Simulation summary

Al2RbCsTe4 in C2/c; r2SCAN+rVV10; density: 4.25 g/cm³; energy above competing phases: 4 meV/atom; cohesive energy: 3.38 eV/atom
RuSn8Ga7F40 in P-1; r²SCAN; density: 4.88 g/cm³; energy above competing phases: 52 meV/atom; cohesive energy: 4.17 eV/atom
OsMg2Sc3 in P-3m1; r²SCAN; density: 5.23 g/cm³; cohesive energy: 4.11 eV/atom; states at Fermi level: 0.557 per eV per atom
amorphous Ta90Ti10 oxide; r2SCAN+rVV10 (remark: a learned potential made the glass); density: 7.161 g/cm³; Young's modulus: 93.741 GPa; mean coordination of the cations: 5.580; mean bond length: 1.952 Å; formation energy: -3.043 eV/atom
Cr5O12 in P213; r2SCAN+U; density: 2.90 g/cm³; energy above competing phases: 9 meV/atom
Rh2PtSe5 in P-1; r2SCAN+rVV10; density: 8.46 g/cm³; energy above competing phases: 19 meV/atom; cohesive energy: 4.38 eV/atom; states at Fermi level: 0.11 per eV per atom
Bi3GaSe6 in Pm; r2SCAN+rVV10; density: 6.72 g/cm³; energy above competing phases: 43 meV/atom; cohesive energy: 3.15 eV/atom
KPbVO4 in Pnma; r²SCAN; density: 5.32 g/cm³
Ni3LiO4 in C2/m; r2SCAN+U; density: 5.81 g/cm³; energy above competing phases: 7 meV/atom
HgAgY2 in Fm-3m; r²SCAN; density: 8.20 g/cm³; energy above competing phases: -1 meV/atom; cohesive energy: 3.36 eV/atom; states at Fermi level: 0.75 per eV per atom
zabuyelite (Li2CO3) in C2/c; r²SCAN; density: 2.12 g/cm³; energy above competing phases: -230 meV/atom; cohesive energy: 5.24 eV/atom [observed: density 2.11 g/cm³ (monoclinic)]
BeZnTe2 in I-42d; r²SCAN; density: 5.38 g/cm³; energy above competing phases: 7 meV/atom; cohesive energy: 2.96 eV/atom